DFT results

formula, symmetry, system, method, remark, result, experiment
rhombohedral Li2TiTeO6, R3, -, r²SCAN+D3(BJ)-ATM, -, direction-averaged optical dielectric constant 3.954; n∞ (orientational average) 1.988; optical anisotropy Δn (ne − no) -0.345, -
MgZnO2, Pmc21, -, r²SCAN, -, lowest Γ-point phonon frequency excluding acoustic modes (imaginary reported as negative) 99.40 cm-1; direction-averaged optical dielectric constant 3.389; n∞ (orientational average) 1.841, -
rhombohedral V2IrC, R-3m, -, GGA-PBEsol, -, "⟨ρλ⟩ (orientational average) 7.708 10⁻¹⁶ Ω m²; basal-plane ρλ 6.007 10⁻¹⁶ Ω m²; product of resistivity and electron mean free path along the c direction 17.78 10⁻¹⁶ Ω m²; VRH Poisson's ratio 0.286; longitudinal wave speed cL in a polycrystal 6.590 km s⁻¹; speed of sound (shear waves, polycrystal) 3.605 km s⁻¹", -
triclinic C24H30Dy2O18P6, P-1, -, r²SCAN+rVV10, 4f levels left out, formation energy relative to the convex hull 86 meV atom⁻¹; crystallographic density Dx 2.28 g/cc, -
triclinic Li7TaO6, P1, -, r²SCAN, -, formation energy -2.4 eV atom⁻¹, -
BaSrSn6, R-3m, -, r²SCAN, -, interband ε2 at 0.5 eV 109; interband ε2 at 0.75 eV 61; interband ε2 at 1 eV 44; interband ε2 at 1.25 eV 35; interband ε2 at 1.5 eV 28; interband ε2 at 2 eV 24, -
rhombohedral SrSc2FeO6, R-3, "V(Sc)^0, 30-atom cell", OFR2, -, DOS within ~0.4 eV of EF 0.110 states/eV per atom; spin polarisation near the Fermi level -55.79 %; net spin magnetic moment per cell 9 Bohr magnetons; maximum site-projected spin moment 2.259 Bohr magnetons, -
rhombohedral MnGeSe3, R-3, at 300 K, r²SCAN+rVV10, -, "median velocity of phonons carrying heat along the worst-conducting direction 1.4 km s⁻¹; median phonon lifetime (heat-carrying modes, minimum-κ direction) 25 ps", -
ScSbTe3, Pnma, Cr on Sc's site, r²SCAN+rVV10 with HSE06 band edges, -, "ZPL position for hole capture by a center of charge -1 0.99 eV; Franck-Condon shift dFC for capture of a hole by a center of charge -1 0.25 eV; average phonon energy for hole capture in charge state -1 12 meV; Huang–Rhys factor S (lower bound, hole capture, q = -1) 20.2; classical NMP hole-capture barrier (initial charge state -1) 0.56 eV; emission peak energy for radiative hole capture in charge state -1 0.74 eV", -
NiPd5Pt2, I4/mmm, -, r²SCAN, -, Js 0.34 T; DOS spin polarization at EF -51 %, -
tetragonal BaHgO2, I4/mcm, (1 0 0) surface plane, r²SCAN, -, surface energy σ 0.5 J m-2, -
Tl2TeBr2Cl4, I4/m, -, r²SCAN+rVV10, -, shortest Te–Cl distance 2.54 Å; shortest Te–Br distance 2.72 Å; shortest Tl–Cl distance 3.33 Å, -
tetragonal Ba2Ti2O5, P4/mmm, -, "r²SCAN, for the best-conducting or the mean polarisation", above a zero of ε1 at 0.52 eV that is too damped to count, lowest plasmon energy ħω_p (highest-conductivity or averaged polarization) 12.37 eV, -
MnAuSe2, R-3m, -, r²SCAN, -, "plasma energy 2.39 eV; root-mean-square Fermi velocity 4.49 ×10⁵ m/s; electrical resistivity times electron MFP 40.3 ×10⁻¹⁶ Ω m²; min. plasma freq. 0.21 eV; ωp,max 2.93 eV; electrical resistivity times electron mean free path (ρ·λ) for transport along the best axis 27.0 ×10⁻¹⁶ Ω m²", -
hexagonal FePO4, P63mc, -, r²SCAN+U shifted to the HSE06 gap, -, long-wavelength refractive index 1.54; electronic part of the relative permittivity (εel) 2.38; real refractive index (589 nm) 1.58; optical anisotropy Δn in the long-wavelength limit 0.002; birefringence value (Δn) at λ = 589 nm 0.002; Abbe number (νd) 18, "FePO4 (heterosite, Pnma): refractive index = 1.91 (at 589 nm, greatest principal value, natural mineral, may contain Mn)"
silver selenate (011) on top of germanium nitride (10-10), -, -, r²SCAN+rVV10, -, W_sep 1.65 J m-2; shortest nearest-neighbour distance across the interface 1.84 Å; interface dipole potential -0.173 eV, -
hexagonal Zr6Ga2B, P-62m, -, r²SCAN, -, interband ε2 at 0.5 eV 50; interband ε2 at 0.75 eV 24; interband ε2 at 1 eV 18; interband ε2 at 1.25 eV 26; interband ε2 at 1.5 eV 31; interband ε2 at 2 eV 17, -
hexagonal elpasolite Cs2NaAlF6, R-3m, "(10-11) surface plane, terminated by 2.5 F (out of 3 F), with Cs beneath, from the bulk band edges", r²SCAN, -, surface EA -0.2 eV, -
tetragonal AmOBr, P4/nmm, at 600 K, r²SCAN+rVV10, -, median mean free path of heat carriers 8.6 nm; median velocity of the phonons responsible for heat conduction 2.0 km s⁻¹; median lifetime of heat-carrying phonons 4.9 ps, -
cubic HfW2O8, -, Nb(Hf), HSE, -, (+/0) donor level above the valence band 3.60 eV; (+/0) donor level below the conduction band 1.84 eV; (0/−) acceptor level above the valence band 4.54 eV; (0/−) acceptor level below the conduction band 0.90 eV; (−/2−) double acceptor level above the valence band 5.39 eV; (−/2−) double acceptor level below the conduction band 0.05 eV, -
rhombohedral RbYbO2, R-3m, at 600 K, r²SCAN, -, "median vg (heat carriers, highest-κ direction) 1.9 km s⁻¹; median lifetime of heat-carrying phonons along the direction of highest thermal conductivity 3.8 ps", -
triclinic C16H16CuN2O10, P-1, -, r²SCAN+rVV10, -, EFG tensor eigenvalue Vzz for N -2.32 ×10²¹ V/m²; ηQ(N) 0.37; magnitude of the N quadrupole coupling constant 1.15 MHz; position of the highest-frequency peak in the nitrogen NQR spectrum 0.966 MHz; EFG tensor eigenvalue Vzz for Cu -16.4 ×10²¹ V/m²; ηQ(Cu) 0.25, -
tetragonal EuRhAl4Si2, P4/mmm, -, r²SCAN, -, second-order elastic constant C11 166 GPa; second-order elastic constant C12 60.0 GPa; second-order elastic constant C13 70.3 GPa; second-order elastic constant C33 159 GPa; second-order elastic constant C44 66.6 GPa; second-order elastic constant C66 52.7 GPa, -
triclinic K2Al2O(PO4)2, P-1, -, r²SCAN+SOC, -, r2SCAN band gap with spin-orbit coupling 5.57 eV, -
rhombohedral K3(CO3)F, R-3c, "V(F), in the growth that favours it most", r²SCAN with HSE06 band edges, -, defect formation enthalpy with the Fermi energy at midgap 0.05 eV, -
orthorhombic AcTaO4, Cmc21, -, r²SCAN, -, formation energy -3.5 eV atom⁻¹, -
monoclinic Pd8AgGa2, C2/m, -, r²SCAN, -, bulk elastic modulus 160 GPa, -
monoclinic Ge11C, C2, "Ga(Ge) (site 6 of 6), 1 in 22", N12, doubtful: it includes the strain energy of another functional's geometry, energy of substitution 0.0 eV, -
tetragonal HgAu2O4, I41/a, -, r²SCAN, -, ab-plane hole mass 2.1 m₀; hole effective mass along c 1.5 m₀, -
tetragonal Ba2Ca8Mg, P4/mmm, -, r²SCAN, -, volume per atom 47 Å³ per atom, -
anatase TiO2, -, H(i)–Y(Ti) center, r²SCAN, -, (+/0) donor level above the valence band 0.17 eV, -
orthorhombic V2O3, Iba2, -, r²SCAN+U, without LO-TO splitting, top zone-centre optical mode 675 cm-1, -